Calculated properties

Q: What does r2SCAN give for YNiSi (I41md)?
A: The average partial charge on yttrium by Bader partitioning is 1.75 e, the average partial charge on nickel by Bader partitioning is -1.02 e and the average partial charge on silicon by Bader partitioning is -0.73 e.

Task: estimate the r2SCAN+rVV10 shifted to the HSE06 gap result for RbUO3I (P2_1/m).
Answer: long-wavelength limit of the optical refractive index n_∞ 2.01, high-frequency dielectric constant 4.05, index of refraction n for 589 nm light 2.14, long-wavelength birefringence 0.149, birefringence value (Δn) at λ = 589 nm 0.294 and photon energy at which the direct absorption coefficient reaches 1 μm⁻¹ 2.70 eV

Q: What does r2SCAN+rVV10 give for Au2TlP (I-42d)?
A: The valence-band separation E_v1 − E_v2 is 0.06 eV.

Task: estimate the r2SCAN result for CsSiB3O7 (Pna2_1).
Answer: elastic stiffness C11 67.4 GPa, elastic stiffness C12 18.3 GPa, elastic stiffness C13 22.5 GPa, elastic stiffness C22 27.0 GPa, elastic stiffness C23 16.7 GPa and elastic stiffness C33 126 GPa

Q: What does PBEsol+DMFT give for FeAg7 (I4/mmm)?
A: The max. long-lived d moment (PM state) is 2.830 μ_B and the maximum short-time (τ = 0) d-shell moment is 2.888 μ_B.

Q: What does r2SCAN give for TaCo4Ir (F-43m)?
A: The absorptive part of the interband relative permittivity at 0.5 eV is 116, the absorptive part of the interband relative permittivity at 0.75 eV is 77, the absorptive part of the interband relative permittivity at 1 eV is 60, the absorptive part of the interband relative permittivity at 1.25 eV is 40, the absorptive part of the interband relative permittivity at 1.5 eV is 33 and the absorptive part of the interband relative permittivity at 2 eV is 20.

Q: What does PBEsol+DMFT give for the (110) surface of CrTi2Te4 (C2/m) (3.6 Å film)?
A: The max. long-lived d moment (PM state) is 4.425 μ_B and the maximum short-time (τ = 0) d-shell moment is 4.493 μ_B.

Q: What does rev-vdW-DF2 give for carbon dioxide (Pnma) (under 1.5 GPa)?
A: The m_e* is 0.85 m0.

Task: estimate the r2SCAN with HSE06 band edges result for a F-site vacancy (VF) in tilasite (CaMg(AsO4)F) (defect formation energy minimized over growth conditions).
Answer: charge-state +1 formation energy (E_F at the VB maximum) -2.47 eV and charge-state -1 formation energy (E_F at the VB maximum) 5.76 eV

Q: What does r2SCAN give for Nb2Co3Zn (P6_3/mmc)?
A: The formation enthalpy is -0.1 eV per atom.

Task: estimate the r2SCAN result for AgCuHgSiS4 (I-4).
Answer: longitudinal e_max 0.47 C m⁻², maximum longitudinal piezoelectric strain coefficient 8.6 pC/N, largest piezoelectric shear constant d 21.3 pC/N, magnitude of the hydrostatic piezoelectric coefficient d_h 0.0 pC/N, maximum longitudinal piezoelectric voltage coefficient g_33* 66.4 mV m/N and maximum piezoelectric coupling k² for the thickness mode 1.6 %

Q: What does r2SCAN+rVV10 with HSE06 band edges give for N on the S site (NS) in Cs2Ni3S4 (P6_3/mmc) (lattice site 4e (0, 0, 0.15), growth environment where the defect forms most readily)?
A: The charge-state +1 formation energy (E_F at the VB maximum) is 1.77 eV, the charge-state 0 formation energy (E_F at the VB maximum) is 2.24 eV and the charge-state -1 formation energy (E_F at the VB maximum) is 3.67 eV.

Q: What does r2SCAN+rVV10 give for Tl2PbTcCl8 (P-1)?
A: The effective mass of holes at an angle of 11° to [1−10] is 2.4 m0, the hole mass 5° off the c-axis is 12 m0 and the effective mass of holes at an angle of 20° to [110] is 17 m0.

Task: estimate the HSE06 result for a Cd-site vacancy (VCd) in cadmium(II) selenide (P6_3mc) (2b site (1/3, 2/3, 0.25)) (remark: further charges may be stable).
Answer: (2+/0) defect level above the top of the valence band 0.47 eV, (2+/0) defect level below the bottom of the conduction band 1.08 eV, (0/2-) defect level above the top of the valence band 0.83 eV and (0/2-) defect level below the bottom of the conduction band 0.72 eV

Task: estimate the r2SCAN+U shifted to the HSE06 gap result for SrFe3(P2O7)2 (P2_1/c).
Answer: real part of the refractive index for E ∥ b at 589 nm 1.71, RI at 589 nm (almost normal to the bc plane) 1.72 and refractive index n for 589 nm light polarised at 8° to the c axis 1.73

Task: estimate the r2SCAN+rVV10 result for MgAl2Te4 (I-4) (evaluated at temperature T = 300 K).
Answer: lattice thermal conductivity along the a axis 4.6 W/m-K, phonon thermal conductivity along b 4.6 W/m-K and phonon thermal conductivity parallel to c 6.0 W/m-K